formula & space group & functional & result \\
\hline
sodium fluoride (NaF) & Pm-3m, No. 221 & r2SCAN & cell volume V (2 atoms) 21.84 Å³; volume per atom 10.92 Å³ \\
TaNb2Co8Al & R3m & MACE-MPA-0 (machine-learned potential) & cell volume V (hexagonal axes, Z = 3) 450.1 Å³ \\
LaPS4 & I-4 & PBEsol & cell volume V 246.3 Å³; number of atoms in the cell 12 \\
SrAlH$_4$I & P4/n, No. 85 & r²SCAN+rVV10 & cell volume V 284.3 Å³; number of formula units Z 2 \\